## Ca4Pd4Ge3 in C2/c
r²SCAN results
mean Bader charge on calcium atoms: 1.38 e
mean Bader charge on palladium atoms: -0.96 e
mean Bader charge on germanium atoms: -0.56 e

## Li₂FeGeO₄ in Pmn2₁, no. 31
r2SCAN+U results
mean Bader charge on lithium atoms: 0.89 e
mean Bader charge on iron atoms: 1.41 e
mean Bader charge on germanium atoms: 2.42 e
mean Bader charge on oxygen atoms: -1.40 e

## Sr₂Sn₃Bi₃ in P-62m, no. 189
r2SCAN+rVV10 results
mean Bader charge on strontium atoms: 1.34 e
mean Bader charge on tin atoms: 0.00 e
mean Bader charge on bismuth atoms: -0.89 e

## Y₄MgSn₄ in Pnma, no. 62
r²SCAN results
mean Bader charge on yttrium atoms: 1.55 e
mean Bader charge on magnesium atoms: 1.47 e
mean Bader charge on tin atoms: -1.91 e